1. monoclinic Sr₃UO₆ in P2₁/c: HSE06 calculated smallest direct gap 4.17 eV
2. rhombohedral Ba₂CuO₂F in R3̄m, Ni_Cu center, 1 out of 7: r2SCAN+rVV10 calculated largest gap near E_F 1.276 eV, calculated occupied-unoccupied gap 0.000 eV
3. monoclinic Cu₂NiSnS₄ in C2: r2SCAN bulk elastic modulus 76 GPa
4. monoclinic Ca₂Ti₃O₈ in C2/m, V_Ca center, optimal growth conditions for forming the defect: r2SCAN with HSE06 band edges (remark: further charges may be stable) formation energy in the +4 charge state with the Fermi level at the valence band maximum -0.99 eV, formation energy in the +3 charge state with the Fermi level at the valence band maximum -0.34 eV, formation energy in the +2 charge state with the Fermi level at the valence band maximum 1.13 eV, formation energy in the +1 charge state with the Fermi level at the valence band maximum 2.73 eV, formation energy in the 0 charge state with the Fermi level at the valence band maximum 4.33 eV, formation energy in the -2 charge state with the Fermi level at the valence band maximum 6.52 eV
5. orthorhombic ZrNbAl₆ in Amm2: PET-MAD-S 1.6 (machine-learned potential) bulk elastic modulus 105 GPa
6. tetragonal Zr₄AgIn₅ in P4/mmm: r2SCAN interband imaginary permittivity ε″ at 0.5 eV 26, interband imaginary permittivity ε″ at 0.75 eV 22, interband imaginary permittivity ε″ at 1 eV 19, interband imaginary permittivity ε″ at 1.25 eV 24, interband imaginary permittivity ε″ at 1.5 eV 22, interband imaginary permittivity ε″ at 2 eV 19
7. MgAc2O4 in I4/mmm: r2SCAN+D4 calculated bandgap 3.0 eV
8. hexagonal YCu₅(101̄0) on cubic MgO(100): r2SCAN+rVV10 (remark: this method failed a lab check: work of separation) W_sep 0.794 J m⁻²